PaS₂I (Pmmn, #59)
functional: r2SCAN+rVV10
vibrational entropy (50 K): 23.6 J/(mol K)
vibrational entropy (100 K): 56.8 J/(mol K)
vibrational entropy (200 K): 109.2 J/(mol K)
vibrational entropy (298 K): 145.2 J/(mol K)
vibrational entropy (600 K): 212.4 J/(mol K)
vibrational entropy (1000 K): 262.8 J/(mol K)

Y₂CrO₆ (C2/c, #15)
functional: r²SCAN
vibrational entropy (50 K): 12.6 J/(mol K)
vibrational entropy (100 K): 47.7 J/(mol K)
vibrational entropy (200 K): 123.3 J/(mol K)
vibrational entropy (298 K): 184.5 J/(mol K)
vibrational entropy (600 K): 317.7 J/(mol K)
vibrational entropy (1000 K): 425.7 J/(mol K)

Li4SrP2 (R-3m)
functional: r²SCAN
vibrational entropy (50 K): 9.8 J/(mol K)
vibrational entropy (100 K): 39.9 J/(mol K)
vibrational entropy (200 K): 107.8 J/(mol K)
vibrational entropy (298 K): 163.1 J/(mol K)
vibrational entropy (600 K): 275.1 J/(mol K)
vibrational entropy (1000 K): 361.9 J/(mol K)

La₂YAgS₅ (Cmc2₁, #36)
functional: r²SCAN
vibrational entropy (50 K): 42.3 J/(mol K)
vibrational entropy (100 K): 113.4 J/(mol K)
vibrational entropy (200 K): 230.4 J/(mol K)
vibrational entropy (298 K): 311.4 J/(mol K)
vibrational entropy (600 K): 462.6 J/(mol K)
vibrational entropy (1000 K): 576.0 J/(mol K)

Ag₃GeF₇ (Cm, #8)
functional: r²SCAN
vibrational entropy (50 K): 66 J/(mol K)
vibrational entropy (100 K): 145 J/(mol K)
vibrational entropy (200 K): 266 J/(mol K)
vibrational entropy (298 K): 355 J/(mol K)
vibrational entropy (600 K): 531 J/(mol K)
vibrational entropy (1000 K): 668 J/(mol K)

Rb₂ZnGeSe₄ (I4̄2m, #121)
functional: r2SCAN+rVV10
vibrational entropy (50 K): 52.8 J/(mol K)
vibrational entropy (100 K): 135.2 J/(mol K)
vibrational entropy (200 K): 251.2 J/(mol K)
vibrational entropy (298 K): 326.4 J/(mol K)
vibrational entropy (600 K): 462.4 J/(mol K)
vibrational entropy (1000 K): 564.0 J/(mol K)

Rb₃Mo₂Br₉ (P6₃/mmc, #194)
functional: r2SCAN+U+rVV10
vibrational entropy (50 K): 154 J/(mol K)
vibrational entropy (100 K): 323 J/(mol K)
vibrational entropy (200 K): 536 J/(mol K)
vibrational entropy (298 K): 671 J/(mol K)
vibrational entropy (600 K): 910 J/(mol K)
vibrational entropy (1000 K): 1088 J/(mol K)

SrCF (C2/m, #12)
functional: r²SCAN
vibrational entropy (50 K): 6.0 J/(mol K)
vibrational entropy (100 K): 23.1 J/(mol K)
vibrational entropy (200 K): 56.7 J/(mol K)
vibrational entropy (298 K): 81.3 J/(mol K)
vibrational entropy (600 K): 128.7 J/(mol K)
vibrational entropy (1000 K): 165.0 J/(mol K)